DFT results

| crystal | space group | theory | unit cell volume (32 atoms) [Å³] |
|---|---|---|---|
| Cd₇Sc | Cmcm, #63 | r²SCAN | 685.8 |